Simulation summary

formula, space group, system, functional, remark, electron effective mass [m_e]
Cd3MgSeTe3, R3m, -, DFT-PBEsol, -, 0.07
C6H14N4O4S, No. 15, -, r2SCAN+rVV10, -, 2.70
Sb3SBr7, No. 8, -, r2SCAN+rVV10, -, 0.47
InUBr6, No. 148, -, r2SCAN+U, -, 13.00
ZrSn2O6, No. 162, -, DFT-r2SCAN, -, 0.40
karrooite (MgTi2O5), Cmcm, +5.4% shear strain between [010] and [100], DFT-r2SCAN, doubtful, 1.89
YSAG (Y3Sc2Al3O12), -, -, DFT-r2SCAN, -, 1.00
Cs2RbRhCl6, No. 225, -, r2SCAN+rVV10, -, 1.20